Simulation summary

| formula | space group | system | method | result |
|---|---|---|---|---|
| tetragonal ZrOS | - | - | DFT-r2SCAN | bulk modulus K 179 GPa |
| AuPCl4 | P21/c | - | r2SCAN+rVV10 | atomic volume 26 Å³/atom |
| TlRbLi2TeSe | Pm | +3% biaxial strain in the (001) plane | DFT-PBEsol | calculated smallest direct gap 1.547 eV |
| SrMg₉Au₂ | I4₁/amd, tetragonal | - | DFT-r2SCAN | V_zz(Sr) -1.11 ×10²¹ V/m²; Sr quadrupolar asymmetry parameter η_Q 0.00; Sr quadrupolar coupling magnitude 8.16 MHz; frequency of the uppermost Sr NQR line 1.36 MHz |